Simulation summary

[PBEsol] monoclinic Pb8S5SeTe2 [P2/m]: volume of the unit cell = 446.1 Å³, number of formula units Z = 1, volume per atom = 27.88 Å³
[PBEsol] cubic europium titanium oxide: unit-cell volume = 58.25 Å³, number of formula units Z = 1
[PBEsol] monoclinic YLuAl2O6 [P2_1/c]: unit cell volume (20 atoms) = 238.0 Å³
[HSEsol] rhombohedral potassium lanthanum sulfide [R-3m]: unit cell volume (hexagonal axes, Z = 3) = 339.4 Å³
[r2SCAN] cubic Rb2LiYF6 [Fm-3m]: volume of the conventional unit cell (40 atoms) = 620.0 Å³
[HSE06+D3] monoclinic GaTe [C2/m]: unit cell volume (24 atoms) = 684.2 Å³
[MACE-MPA-0 (machine-learned potential)] CoAg [Cmmm]: conventional cell volume (Z = 2) = 59.38 Å³
[r2SCAN] monoclinic Nb2V5Mo5 [C2/m]: conventional cell volume = 360.0 Å³, number of formula units Z = 2
[BEEF-vdW] perite PbBiO2Cl: cell volume V = 419.8 Å³, number of formula units Z = 4
[r2SCAN] triclinic Zn3Cu3S5Se [P1]: unit cell volume (Z = 1) = 226.7 Å³
[PBEsol] monoclinic aluminium arsenide [C2/m]: unit cell volume (Z = 4) = 190.0 Å³, volume per atom = 23.76 Å³
[BEEF-vdW] HfSnO4 [I41/a]: unit cell volume (24 atoms) = 281.0 Å³